First-principles data

When the Zr₅Si₃/Si(110) metal-semiconductor junction is calculated with r²SCAN, the interface energy is 0.93 J/m². We ran r²SCAN on Zn₆TiHf₂ (space group No. 191) and found that its logarithmic volume derivative of the magnetic moment is 3.53 and its inverse volume compressibility is 117 GPa. When ML MoSe₂ supported on Ti₃C₂Cl₂ is calculated with r2SCAN+rVV10, the unrelaxed work of separation W_sep is 0.271 J/m², the interfacial separation d_int is 3.45 Å, the work function Φ of the contact is 4.53 eV and the vacuum level change (sheet-covered minus bare surface) is 0.100 eV. We ran r2SCAN+rVV10 shifted to the HSE06 gap on C₂₀H₃₆BrCuN₄ (space group No. 119) and found that its E_onset (direct absorption, α = 1/μm) is 4.82 eV, its computed offset of the absorption onset above the band gap is 0.12 eV, its E_onset (direct absorption, α = 10/μm) is 5.84 eV, its direct optical absorption coefficient α at λ = 589 nm is 0.00 per μm and its theoretical maximum power conversion efficiency of a 0.5 μm thick solar cell from direct absorption is 0.0 %. We ran r²SCAN on SrLa3Zn4 (space group P4/mmm) and found that its ⟨q_Bader⟩(Sr) is 1.23 e, its ⟨q_Bader⟩(La) is 1.14 e and its ⟨q_Bader⟩(Zn) is -1.16 e. We ran r2SCAN+rVV10 on NbOI₂ (space group No. 5) (at T = 300 K) and found that its median phonon MFP for thermal transport is 36 nm, its median phonon group velocity (heat-carrying modes) is 2.6 km s⁻¹ and its median relaxation time of heat-carrying phonons is 16 ps. We ran r2SCAN+rVV10 shifted to the HSE06 gap on Ce₂NaRb₃S₆ (space group No. 12) and found that its computed offset of the absorption onset above the band gap is 0.13 eV, its E_onset (direct absorption, α = 10/μm) is 2.67 eV, its direct optical absorption coefficient α at λ = 589 nm is 0.00 per μm and its theoretical maximum power conversion efficiency of a 0.5 μm thick solar cell from direct absorption is 10.3 %. We ran r2SCAN+U on brownmillerite-type AlMnSr₂O₅ and found that its C44 is 69.1 GPa, its C55 is 70.6 GPa and its C66 is 73.5 GPa. When a Ge-on-Al substitution (Ge_Al) in Al₃Au₂Y (space group No. 191) (1 in every 18 substituted) is calculated with GGA-PBEsol, the density of electronic states g(E) within roughly 0.4 eV on either side of the Fermi level is 0.309 states/eV per atom. We ran r²SCAN on GaAu₆La₂ (space group No. 164) and found that its C11 is 116 GPa, its C12 is 77.0 GPa, its C13 is 92.0 GPa, its C33 is 142 GPa, its C44 is 29.8 GPa and its C14 is 10.0 GPa. We ran r²SCAN on GaRbPH (space group No. 186) (with the lattice vectors of RbAlPH) and found that its low-frequency dielectric constant is 8.8. When a H–vacancy defect pair (Hᵢ–V_Ca) in CaF₂ (space group No. 225) is calculated with HSE (remark: v_Ca–H_i(-3) may not be converged), the E(-/3-) - E_VBM is 7.51 eV and the E_CBM - E(-/3-) is 1.94 eV. We ran r²SCAN on Hf3NiGa2Al3 (space group P-62m) and found that its N(EF) with SOC is 0.61 per eV per atom. When holes in CdZnSe2 (space group I-42d) is calculated with HSE06+SOC, the Seebeck coefficient α for a doping density of 1e+18/cm³ at 900 K is 667 uV/K, the Seebeck coefficient α for a doping density of 1e+19/cm³ at 900 K is 469 uV/K, the Seebeck coefficient α for a doping density of 1e+20/cm³ at 900 K is 278 uV/K and the Seebeck coefficient α for a doping density of 1e+21/cm³ at 900 K is 126 uV/K. When the (110) surface of Ag3Ga2AlSe6 (space group I-4) (ending in 3 Se over Ag3GaAl2, from the bulk band edges) is calculated with r²SCAN, the surface ionization potential is 5.79 eV. When neutral interstitial C (Cᵢ) in NbHf₃C₄ (space group No. 65) (32 atoms per supercell, pure elements as reference) is calculated with HSE (remark: doubtful: it includes the strain energy of another functional's geometry), the ΔEf is 4.48 eV. When CaCu5-type Co₅Th is calculated with r²SCAN, the interband part of Im ε(ω) at a photon energy of 0.5 eV is 84, the interband part of Im ε(ω) at a photon energy of 0.75 eV is 76, the interband part of Im ε(ω) at a photon energy of 1 eV is 46, the interband part of Im ε(ω) at a photon energy of 1.25 eV is 40, the interband part of Im ε(ω) at a photon energy of 1.5 eV is 32 and the interband part of Im ε(ω) at a photon energy of 2 eV is 29. When ordered Mg₀.₂₅Cd₀.₇₅Te (space group No. 121) is calculated with r2SCAN+rVV10, the root mean square atomic displacement (Mg, ∥ c, 298 K) is 0.144 Å, the rms displacement of Mg perpendicular to c at 298 K is 0.145 Å, the root mean square atomic displacement (Cd, ∥ c, 298 K) is 0.153 Å, the rms displacement of Cd perpendicular to c at 298 K is 0.154 Å, the root mean square atomic displacement (Te, ∥ c, 298 K) is 0.131 Å and the rms displacement of Te perpendicular to c at 298 K is 0.133 Å. When holes in InCu₃BaS₄ (space group No. 40) is calculated with HSE06+SOC, the Seebeck coefficient α for a doping density of 1e+18/cm³ at 600 K is 690 uV/K, the Seebeck coefficient α for a doping density of 1e+19/cm³ at 600 K is 492 uV/K, the Seebeck coefficient α for a doping density of 1e+20/cm³ at 600 K is 295 uV/K and the Seebeck coefficient α for a doping density of 1e+21/cm³ at 600 K is 108 uV/K. We ran GGA-PBEsol on a Cu-on-Os substitution (Cu_Os) in Os₂NpSi₂ (space group No. 139) (1 in every 10 substituted) and found that its density of electronic states g(E) within roughly 0.4 eV on either side of the Fermi level is 1.624 states/eV per atom, its spin polarization near the Fermi level is 66.20 %, its total magnetic moment per cell is 17.13 μ_B and its highest spin magnetic moment among all atomic sites is 3.318 μ_B. When C₆H₁₆O₁₄ (space group No. 2) (P = 1 GPa) is calculated with HSE06+D3, the computed smallest direct gap is 7.252 eV. When CmO(OH) (space group No. 11) is calculated with r²SCAN, the me* (DOS) is 0.45 m_e, the 300 K effective density of conduction-band states NC is 7.7e+18 cm^-3, the spacing of the two lowest conduction bands in the spin channel of the CBM is 0.95 eV, the hole mass is 7.8 m_e, the valence band DOS mass is 26 m_e and the hole effective density of states (Nv) at room temperature is 3.4e+21 cm^-3. When Er4Pb2C (space group I4/mmm) is calculated with r²SCAN, the density is 10.21 g/cc, the E_hull (compound itself excluded from the hull) is -24 meV per atom and the electronic density of states at the Fermi level N(EF) is 0.06 per eV per atom. We ran r2SCAN+rVV10 on La₃AsNS (space group No. 11) and found that its worst-axis ρ0λ is 51.1 ×10⁻¹⁶ Ω m².